Simulation summary

Formula; Symmetry; System; Functional; Remark; Result; measured
Ta2AlC MAX phase; P6_3/mmc; -; PBEsol with spin–orbit coupling; -; "ρ (I ∥ a) at room temperature 11 uOhm cm; resistivity ρc at room temperature 72 uOhm cm"; resistivity 23 μΩ cm (273 K), resistivity 25.6 μΩ cm (ceramic)
CaMgPd; Pnma; (101) surface; r²SCAN; -; workfunction 2.91 eV; -
BaPd6Ga4; P-6m2; -; r²SCAN; -; "occupation n_4p per Ga atom 2.1; Ga 4p-band center vs. EF (occupied states) -3.51 eV"; -
tetragonal Sr2Zn3Ga4Pb; P-4m2; -; PBEsol; -; formation enthalpy -0.33 eV/atom; -
a-GaO0.91N0.39 on a GaN substrate; -; -; r2SCAN with hybrid band edges; "a learned potential made the glass; this method failed a lab check: barrier for electrons"; conduction band discontinuity (barrier for electrons) 0.157 eV; -
rhombohedral InV9S12; R-3; -; r²SCAN; -; spacing between the uppermost valence band and the next one of like spin 0.04 eV; -
triclinic Nb9Mo2C9; P-1; (1-13) face; r²SCAN; -; workfunction 3.71 eV; -
orthorhombic Rb2CrCl5·H2O; Pnma; -; r2SCAN+U; -; "∂Eg/∂p -117 meV/GPa; computed band-gap deformation potential dE_g/d ln V 1.45 eV; computed direct-gap volume deformation potential aV 0.96 eV; volume dependence of the magnetic moment, ∂ln m/∂ln V 0.04; bulk modulus (K) 12.4 GPa"; -
tetragonal CaAg2O4; I4_1/a; Ni_Ca center; r2SCAN with HSE06 band edges; -; PL FWHM (300 K, electron capture, initial charge +1) 0.36 eV; -
chalcopyrite AIS; -; Hg_In center, 1/10 substitution; r²SCAN; -; "unit cell dimension a 5.882 angstrom; lattice parameter c 11.37 angstrom; mean distance between the dopant and its 4 nearest neighbours 2.549 angstrom; lattice volume change on a per-atom basis -0.182 %"; -
tetragonal LiGdBr4; I4_1/a; -; HSE06; -; computed electronic band gap 4.62 eV; -
rhombohedral Sc4Zn3Ga; R-3m; -; r²SCAN; -; bulk elastic modulus 84 GPa; -
monoclinic CsSrCrO4; P2_1/m; -; r2SCAN with spin–orbit coupling; -; spin part of the magnetisation 0.09 T; -
rhombohedral BaPdZnIn; R3m; -; r²SCAN; -; "Pd–Zn nearest-neighbor distance 2.62 angstrom; Zn–In nearest-neighbor distance 2.81 angstrom; Ba–In nearest-neighbor distance 3.51 angstrom"; -
orthorhombic CaPtAl2; Cmcm; -; r²SCAN; -; bulk elastic modulus 68 GPa; -
Ba2YAg5Se6; C2/m; -; r2SCAN+rVV10; -; "one-dimensional r.m.s. amplitude of vibration of silver atoms at 298 K 0.157 angstrom; one-dimensional r.m.s. amplitude of vibration of barium atoms at 298 K 0.111 angstrom; one-dimensional r.m.s. amplitude of vibration of yttrium atoms at 298 K 0.099 angstrom; one-dimensional r.m.s. amplitude of vibration of selenium atoms at 298 K 0.108 angstrom"; -
tetragonal TiPt2Ag; I4/mmm; -; HSE06; -; lowest zone-center optical phonon frequency (negative if imaginary) 118.5 cm^-1; -
orthorhombic Ir2Ga; Cmc2_1; -; r²SCAN; -; (ρλ)_max (worst transport axis) 17.4 ×10⁻¹⁶ Ω m²; -
monoclinic Pu2I2Cl3; C2/m; -; r2SCAN+rVV10; -; "electron density-of-states effective mass 10 mₑ; effective density of states in the conduction band at room temperature 8.4e+20 per cm³; energy offset of the next same-spin conduction band 0.18 eV; energy separation to the opposite-spin conduction band minimum 1.37 eV; effective mass of a hole (m*h) 17 mₑ; mh* (DOS) 15 mₑ"; -
rhombohedral Pb4MgS5; R-3m; at a pressure of 0.5 GPa; HSE06; -; computed electronic band gap 0.74 eV; -
crystalline HfNbC2/a-ZrO2 gate stack, interfacial oxygen 2 nm⁻²; -; -; r2SCAN with HSE06 band edges; "a learned potential made the glass; doubtful"; p-type SBH 2.952 eV; -
In2S3; Cmc21; -; r2SCAN and r2SCAN+rVV10; -; static relative permittivity 11.3; In2S3 (β, I41/amd): static permittivity 13.5 (300 K, n-type)
cubic Sc4Ni7Si6; Im-3m; -; r²SCAN; -; computed electronic band gap 0.00 eV; -
monoclinic Ag2AuTe2; C2/m; -; r2SCAN+rVV10; -; "occupation n_4d per Ag atom 9.9; Ag 4d-band center vs. EF (occupied states) -4.44 eV; occupation n_5d per Au atom 9.6; Au 5d-band center vs. EF (occupied states) -4.36 eV; occupation n_5s per Te atom 1.9; Te 5s-band center vs. EF (occupied states) -11.64 eV"; -